Calculated properties

According to DFT-PBEsol, cubic RhTeV in F-43m, no. 216 has a wavenumber of the lowest-lying optical phonon at the Brillouin zone centre (negative if imaginary) of 154.1 1/cm.
According to PET-MAD-S 1.6 (machine-learned potential), trigonal In3PSb2 in P3m1, no. 156 (remark: metallic, and in good metals electrons carry most of the heat; the lattice part leaves out scattering by electrons, so may be too high) has a wavenumber of the lowest-lying optical phonon at the Brillouin zone centre (negative if imaginary) of 33.21 1/cm, an average κ_L at 300 K of 9.898 W/m·K, a κ_lat ⊥ c at 300 K of 10.20 W/m·K, a κ_L,c(300 K) of 9.302 W/m·K and an isotopically pure lattice thermal conductivity κ_pure at 300 K, averaged over x, y and z of 9.937 W/m·K.
At the rev-vdW-DF2 level, tetragonal LuSbTe in I4/mmm, no. 139 shows a wavenumber of the lowest-lying optical phonon at the Brillouin zone centre (negative if imaginary) of 21.72 1/cm.
At the PET-OMat-S (machine-learned potential) level, Nb2VC3 in P4/mmm shows a wavenumber of the lowest-lying optical phonon at the Brillouin zone centre (negative if imaginary) of 103.8 1/cm.